DFT results

Formula & Space group & Functional & Result \\
\hline
SrLaRh & R-3m & r²SCAN+rVV10 & strontium electric field gradient (V$_{zz}$) 0.43 ×10²¹ V/m²; η$_{Q}$(Sr) 0.00; absolute value of eQV_zz/h at the strontium nucleus 3.17 MHz; frequency of the uppermost Sr NQR line 0.529 MHz; lanthanum electric field gradient (V$_{zz}$) 1.32 ×10²¹ V/m²; η$_{Q}$(La) 0.00 \\
monoclinic Tl$_{4}$OBr$_{2}$ & P2$_{1}$/m, No. 11 & r²SCAN+rVV10 & oxygen electric field gradient (V$_{zz}$) -0.88 ×10²¹ V/m²; η$_{Q}$(O) 0.90; absolute value of eQV_zz/h at the oxygen nucleus 0.542 MHz; frequency of the uppermost O NQR line 0.146 MHz \\
monoclinic Mg$_{2}$Cu$_{2}$In & C2/m, No. 12 & r2SCAN & magnesium electric field gradient (V$_{zz}$) -0.50 ×10²¹ V/m²; η$_{Q}$(Mg) 0.76; absolute value of eQV_zz/h at the magnesium nucleus 2.42 MHz; frequency of the uppermost Mg NQR line 0.665 MHz; copper electric field gradient (V$_{zz}$) 4.42 ×10²¹ V/m²; η$_{Q}$(Cu) 0.58 \\
tetragonal YPaN$_{2}$Te & I4mm, No. 107 & r2SCAN & yttrium electric field gradient (V$_{zz}$) 6.57 ×10²¹ V/m²; η$_{Q}$(Y) 0.00; protactinium electric field gradient (V$_{zz}$) 52.6 ×10²¹ V/m²; η$_{Q}$(Pa) 0.00; nitrogen electric field gradient (V$_{zz}$) 1.29 ×10²¹ V/m²; η$_{Q}$(N) 0.75 \\
monoclinic CuAmBr$_{6}$ & C2/m, No. 12 & r²SCAN+U+rVV10 & copper electric field gradient (V$_{zz}$) -10.1 ×10²¹ V/m²; η$_{Q}$(Cu) 0.06; absolute value of eQV_zz/h at the copper nucleus 53.6 MHz; frequency of the uppermost Cu NQR line 26.8 MHz \\
monoclinic Pd$_{2}$Pt$_{3}$In$_{2}$ & C2/m, No. 12 & r2SCAN & palladium electric field gradient (V$_{zz}$) -1.94 ×10²¹ V/m²; η$_{Q}$(Pd) 0.33; absolute value of eQV_zz/h at the palladium nucleus 31.0 MHz; frequency of the uppermost Pd NQR line 9.11 MHz; indium electric field gradient (V$_{zz}$) 6.03 ×10²¹ V/m²; η$_{Q}$(In) 0.04 \\
BaCaTe2 & R-3m & r²SCAN+rVV10 & barium electric field gradient (V$_{zz}$) -1.95 ×10²¹ V/m²; η$_{Q}$(Ba) 0.00; absolute value of eQV_zz/h at the barium nucleus 11.1 MHz; frequency of the uppermost Ba NQR line 5.56 MHz; calcium electric field gradient (V$_{zz}$) 0.35 ×10²¹ V/m²; η$_{Q}$(Ca) 0.00 \\
triclinic Bi$_{2}$N$_{2}$Se$_{3}$ & P-1, No. 2 & r²SCAN+rVV10 & bismuth electric field gradient (V$_{zz}$) -16.9 ×10²¹ V/m²; η$_{Q}$(Bi) 0.05; absolute value of eQV_zz/h at the bismuth nucleus 172 MHz; frequency of the uppermost Bi NQR line 28.7 MHz; nitrogen electric field gradient (V$_{zz}$) -11.1 ×10²¹ V/m²; η$_{Q}$(N) 0.07 \\
tetragonal SrPt$_{3}$Ge & I4mm, No. 107 & r2SCAN & strontium electric field gradient (V$_{zz}$) 2.18 ×10²¹ V/m²; η$_{Q}$(Sr) 0.00; absolute value of eQV_zz/h at the strontium nucleus 16.1 MHz; frequency of the uppermost Sr NQR line 2.68 MHz; germanium electric field gradient (V$_{zz}$) -9.85 ×10²¹ V/m²; η$_{Q}$(Ge) 0.00 \\
tetragonal NbRhPd$_{2}$ & I4/mmm, No. 139 & r2SCAN & niobium electric field gradient (V$_{zz}$) -2.92 ×10²¹ V/m²; η$_{Q}$(Nb) 0.00; absolute value of eQV_zz/h at the niobium nucleus 22.6 MHz; frequency of the uppermost Nb NQR line 3.77 MHz; rhodium electric field gradient (V$_{zz}$) -14.2 ×10²¹ V/m²; η$_{Q}$(Rh) 0.00 \\
rhombohedral LaPd$_{2}$Cu & R-3m, No. 166 & r2SCAN & lanthanum electric field gradient (V$_{zz}$) -11.7 ×10²¹ V/m²; η$_{Q}$(La) 0.00; absolute value of eQV_zz/h at the lanthanum nucleus 58.4 MHz; frequency of the uppermost La NQR line 12.5 MHz; palladium electric field gradient (V$_{zz}$) 10.3 ×10²¹ V/m²; η$_{Q}$(Pd) 0.00 \\
hexagonal BaRhCu & P-6m2, No. 187 & r2SCAN & copper electric field gradient (V$_{zz}$) 0.97 ×10²¹ V/m²; η$_{Q}$(Cu) 0.00; absolute value of eQV_zz/h at the copper nucleus 5.17 MHz; frequency of the uppermost Cu NQR line 2.59 MHz \\
tetragonal LaMg$_{4}$In$_{2}$ & P4$_{2}$/mnm, No. 136 & r2SCAN & magnesium electric field gradient (V$_{zz}$) 0.56 ×10²¹ V/m²; η$_{Q}$(Mg) 0.42; absolute value of eQV_zz/h at the magnesium nucleus 2.69 MHz; frequency of the uppermost Mg NQR line 0.781 MHz; indium electric field gradient (V$_{zz}$) 8.20 ×10²¹ V/m²; η$_{Q}$(In) 0.08 \\
tetragonal Cu$_{2}$FeGeTe$_{4}$ & I-42m, No. 121 & r²SCAN+rVV10 & copper electric field gradient (V$_{zz}$) -0.70 ×10²¹ V/m²; η$_{Q}$(Cu) 0.07; absolute value of eQV_zz/h at the copper nucleus 3.72 MHz; frequency of the uppermost Cu NQR line 1.86 MHz; iron electric field gradient (V$_{zz}$) -10.6 ×10²¹ V/m²; η$_{Q}$(Fe) 0.04 \\
YRuRhGa2 & I-4m2 & r2SCAN & yttrium electric field gradient (V$_{zz}$) -9.03 ×10²¹ V/m²; η$_{Q}$(Y) 0.00; ruthenium electric field gradient (V$_{zz}$) 6.99 ×10²¹ V/m²; η$_{Q}$(Ru) 0.00; absolute value of eQV_zz/h at the ruthenium nucleus 77.8 MHz; frequency of the uppermost Ru NQR line 23.3 MHz \\
triclinic CaZn$_{2}$(PO$_{4}$)$_{2}$ & P-1, No. 2 & r2SCAN & calcium electric field gradient (V$_{zz}$) -1.92 ×10²¹ V/m²; η$_{Q}$(Ca) 0.99; absolute value of eQV_zz/h at the calcium nucleus 1.89 MHz; frequency of the uppermost Ca NQR line 0.362 MHz \\
monoclinic Ta$_{2}$NbC$_{2}$ & C2/c, No. 15 & r2SCAN & niobium electric field gradient (V$_{zz}$) -3.84 ×10²¹ V/m²; η$_{Q}$(Nb) 0.37; absolute value of eQV_zz/h at the niobium nucleus 29.7 MHz; frequency of the uppermost Nb NQR line 4.89 MHz; carbon electric field gradient (V$_{zz}$) 0.37 ×10²¹ V/m²; η$_{Q}$(C) 0.87 \\
rhombohedral RbZr$_{2}$(AsO$_{4}$)$_{3}$ & R-3c, No. 167 & r2SCAN & rubidium electric field gradient (V$_{zz}$) -6.99 ×10²¹ V/m²; η$_{Q}$(Rb) 0.00; absolute value of eQV_zz/h at the rubidium nucleus 22.6 MHz; frequency of the uppermost Rb NQR line 11.3 MHz; zirconium electric field gradient (V$_{zz}$) -1.76 ×10²¹ V/m²; η$_{Q}$(Zr) 0.00 \\
monoclinic La$_{6}$PtAu$_{2}$N & P2$_{1}$/c, No. 14 & r2SCAN & nitrogen electric field gradient (V$_{zz}$) 0.99 ×10²¹ V/m²; η$_{Q}$(N) 0.17; absolute value of eQV_zz/h at the nitrogen nucleus 0.489 MHz; frequency of the uppermost N NQR line 0.388 MHz \\
Tl2HfBr5Cl & I4mm & r²SCAN+rVV10 & thallium electric field gradient (V$_{zz}$) 2.13 ×10²¹ V/m²; η$_{Q}$(Tl) 0.11; hafnium electric field gradient (V$_{zz}$) -7.78 ×10²¹ V/m²; η$_{Q}$(Hf) 0.00; absolute value of eQV_zz/h at the hafnium nucleus 634 MHz; frequency of the uppermost Hf NQR line 136 MHz \\
TlGaUBr6 & P-31c & r²SCAN+U & bromine electric field gradient (V$_{zz}$) -9.40 ×10²¹ V/m²; η$_{Q}$(Br) 0.68; absolute value of eQV_zz/h at the bromine nucleus 70.2 MHz; frequency of the uppermost Br NQR line 37.7 MHz \\
trigonal RaCa$_{2}$MgSi$_{2}$O$_{8}$ & P-3, No. 147 & r2SCAN & magnesium electric field gradient (V$_{zz}$) 0.34 ×10²¹ V/m²; η$_{Q}$(Mg) 0.00; absolute value of eQV_zz/h at the magnesium nucleus 1.63 MHz; frequency of the uppermost Mg NQR line 0.490 MHz; silicon electric field gradient (V$_{zz}$) -2.58 ×10²¹ V/m²; η$_{Q}$(Si) 0.00 \\
tetragonal ThRu$_{2}$Ge$_{2}$ & I4/mmm, No. 139 & r2SCAN & thorium electric field gradient (V$_{zz}$) -34.1 ×10²¹ V/m²; η$_{Q}$(Th) 0.00; absolute value of eQV_zz/h at the thorium nucleus 2564 MHz; frequency of the uppermost Th NQR line 769 MHz; ruthenium electric field gradient (V$_{zz}$) 0.55 ×10²¹ V/m²; η$_{Q}$(Ru) 0.00 \\
hexagonal Y$_{4}$GaN$_{3}$ & P6$_{3}$/mmc, No. 194 & r2SCAN & gallium electric field gradient (V$_{zz}$) -20.9 ×10²¹ V/m²; η$_{Q}$(Ga) 0.00; absolute value of eQV_zz/h at the gallium nucleus 86.2 MHz; frequency of the uppermost Ga NQR line 43.1 MHz \\
cubic ZrNi$_{4}$Sn & F-43m, No. 216 & r2SCAN & zirconium electric field gradient (V$_{zz}$) 0.00 ×10²¹ V/m²; nickel electric field gradient (V$_{zz}$) -6.11 ×10²¹ V/m²; η$_{Q}$(Ni) 0.00; absolute value of eQV_zz/h at the nickel nucleus 23.9 MHz; frequency of the uppermost Ni NQR line 12.0 MHz; tin electric field gradient (V$_{zz}$) 0.00 ×10²¹ V/m² \\
Hf3AsN & Cmcm & r2SCAN & arsenic electric field gradient (V$_{zz}$) -6.12 ×10²¹ V/m²; η$_{Q}$(As) 0.24; absolute value of eQV_zz/h at the arsenic nucleus 46.0 MHz; frequency of the uppermost As NQR line 23.2 MHz; nitrogen electric field gradient (V$_{zz}$) -2.03 ×10²¹ V/m²; η$_{Q}$(N) 0.74 \\
rhombohedral ScZr$_{4}$Pt$_{5}$Sn$_{5}$ & R3m, No. 160 & r2SCAN & scandium electric field gradient (V$_{zz}$) -0.59 ×10²¹ V/m²; η$_{Q}$(Sc) 0.00; absolute value of eQV_zz/h at the scandium nucleus 3.13 MHz; frequency of the uppermost Sc NQR line 0.670 MHz \\
rhombohedral CsRb$_{2}$Np$_{3}$O$_{12}$ & R-3m, No. 166 & r2SCAN & cesium electric field gradient (V$_{zz}$) -1.66 ×10²¹ V/m²; η$_{Q}$(Cs) 0.00; absolute value of eQV_zz/h at the cesium nucleus 0.138 MHz; frequency of the uppermost Cs NQR line 0.030 MHz; rubidium electric field gradient (V$_{zz}$) -2.06 ×10²¹ V/m²; η$_{Q}$(Rb) 0.00 \\
monoclinic AuSc$_{4}$Se$_{2}$S & P2/m, No. 10 & r2SCAN & sulfur electric field gradient (V$_{zz}$) 1.09 ×10²¹ V/m²; η$_{Q}$(S) 0.88; absolute value of eQV_zz/h at the sulfur nucleus 1.82 MHz; frequency of the uppermost S NQR line 1.02 MHz \\
monoclinic Sr$_{8}$RhAgAu$_{2}$ & P2/m, No. 10 & r2SCAN & silver electric field gradient (V$_{zz}$) 1.67 ×10²¹ V/m²; η$_{Q}$(Ag) 0.63 \\
rhombohedral Y$_{2}$PtS & R-3m, No. 166 & r2SCAN & yttrium electric field gradient (V$_{zz}$) -2.62 ×10²¹ V/m²; η$_{Q}$(Y) 0.00; sulfur electric field gradient (V$_{zz}$) -0.53 ×10²¹ V/m²; η$_{Q}$(S) 0.00; absolute value of eQV_zz/h at the sulfur nucleus 0.897 MHz; frequency of the uppermost S NQR line 0.448 MHz \\
orthorhombic La$_{12}$Ni$_{5}$Sn & Immm, No. 71 & r2SCAN & tin electric field gradient (V$_{zz}$) -4.21 ×10²¹ V/m²; η$_{Q}$(Sn) 0.65 \\